DFT results

- SrAu3Zn2 (No. 191): r²SCAN interband ε2 (3 eV) 5.6, interband ε2 (5 eV) 4.6
- Sr2Ir3ZnSn4 (No. 115): r²SCAN interband ε2 (3 eV) 6.8, interband ε2 (5 eV) 7.1
- Zr2NH2 (No. 164): r²SCAN interband ε2 (3 eV) 8.5, interband ε2 (5 eV) 3.0
- Sc2Cu2Sn (No. 127): r²SCAN interband ε2 (3 eV) 13, interband ε2 (5 eV) 6.6
- Ti8C3N (P63mc): r²SCAN interband ε2 (3 eV) 11, interband ε2 (5 eV) 9.5
- Cs2YZn3F12 (R-3m): r²SCAN interband ε2 (3 eV) 0.10, interband ε2 (5 eV) 0.02
- MoIrGa (I4mm): r²SCAN interband ε2 (0.5 eV) 24, interband ε2 (0.75 eV) 24, interband ε2 (1 eV) 28, interband ε2 (1.25 eV) 30, interband ε2 (1.5 eV) 22, interband ε2 (2 eV) 32
- CoNi3 (No. 194): r²SCAN interband ε2 (0.5 eV) 51, interband ε2 (0.75 eV) 31, interband ε2 (1 eV) 41, interband ε2 (1.25 eV) 36, interband ε2 (1.5 eV) 38, interband ε2 (2 eV) 26